DFT results

According to DFT-r2SCAN, intermetallic BaY4Pt5 [Pnma, no. 62] has a V/N of 23.4 Å^3/atom. According to DFT-r2SCAN, the silver vanadium fluoride AgVF6 [R-3, no. 148] has a V/N of 12.3 Å^3/atom. At the PET-OMat-S (machine-learned potential) level, Ge1 Ni3 Pd3 Si2 [P-62m, no. 189] shows a V/N of 13.1 Å^3/atom. At the DFT-r2SCAN level, P1 Sb1 Zn1 [P4_12_12, no. 92] shows a V/N of 24.9 Å^3/atom. According to PET-OMAD-S (machine-learned potential), intermetallic ScCu4Ga [Cmmm, no. 65] has a V/N of 13.9 Å^3/atom. At the SOGGA11 level, intermetallic Sc3PtZn2 [P-3m1, no. 164] shows a V/N of 19.1 Å^3/atom. At the r2SCAN+rVV10 level, the thallium aluminum fluoride TlAlF6 [R-3, no. 148] shows a V/N of 12.2 Å^3/atom. According to r2SCAN+U, the barium copper scandium oxide Ba3Cu3Sc4O12 [I4/mcm, no. 140] has a V/N of 13.5 Å^3/atom. According to DFT-HSE06, intermetallic IrCuAl2 [Cmme, no. 67] (pressure: 1.5 GPa) has a V/N of 13.2 Å^3/atom. At the rVV10 level, AgSnGaF6 [P3] shows a V/N of 13.8 Å^3/atom. According to r2SCAN+rVV10, intermetallic ZrZnBi2 [P2/m, no. 10] has a V/N of 23.9 Å^3/atom. At the SevenNet-l3i5 (machine-learned potential) level, CsInI3 [R-3] shows a V/N of 49.2 Å^3/atom.